Computed values

HSE06 gives Co2Cu7 (P-31m) (remark: another spin order may be lower) a total magnetic moment of 3.89 μB/formula unit.
r²SCAN+rVV10 predicts that WIn31P32 (P-43m) has a total magnetic moment of 0.00 μB/formula unit.
HSE06+D3 predicts that Cu2SbI2 (R3m) has a total magnetic moment of 0.00 μB/formula unit.
r²SCAN+U predicts that NaFeTiO4 (Pmc21) has a total magnetic moment of 0.00 μB/formula unit.
PBEsol gives AcRuCoO6 (P-31c) (remark: another spin order may be lower) a total magnetic moment of 1.94 μB/formula unit.
r²SCAN+U predicts that Tl2WCl2F4 (C2/m) has a total magnetic moment of 0.00 μB/formula unit.
r2SCAN gives Co7Pt (P4/mmm) a total magnetic moment of 13.75 μB/formula unit.
LDA gives NiGeO3 (R32) (remark: another spin order may be lower) a total magnetic moment of 2.00 μB/formula unit.
PBEsol predicts that MgGdPtGe2 (I-4m2) (remark: another spin order may be lower) has a total magnetic moment of 6.95 μB/formula unit.
r2SCAN predicts that V3Al2 (C2/c) has a total magnetic moment of 0.00 μB/formula unit.
LDA predicts that CoPdGe (P4/nmm) has a total magnetic moment of 0.38 μB/formula unit.
PBEsol predicts that TaTi2Co8Ni (Pmm2) (remark: another spin order may be lower) has a total magnetic moment of 6.11 μB/formula unit.
PBEsol gives Ba2LaIrO6 (C2/m) (remark: other calculations of this phase find no net moment) a total magnetic moment of 2.00 μB/formula unit.
HSE06 gives Be2SiO4 (beryllium silicate) (Pmn21) a total magnetic moment of 0.00 μB/formula unit.
r2SCAN gives Sr2SiSb4 (I-42d) a total magnetic moment of 0.00 μB/formula unit.
r²SCAN+rVV10 predicts that TiRhNi2 (I4/mmm) (remark: another spin order may be lower) has a total magnetic moment of 1.06 μB/formula unit.